According to DFT (r2SCAN), Ba₂AlBiO₆ [No. 225] has a cell volume (40 atoms) of 537.7 Å³ and a volume per atom of 13.44 Å³.
According to r²SCAN+rVV10, CuAuTa₂Se₅ [No. 11] has a cell volume (72 atoms) of 1555 Å³ and a volume per atom of 21.60 Å³.
According to SCAN, MgCdGe₂As₄ [No. 82] has a unit cell volume (16 atoms) of 396.8 Å³ and a volume per atom of 24.80 Å³.
At the HISS level, NbAs [No. 129] shows a volume of the conventional unit cell (Z = 2) of 67.90 Å³.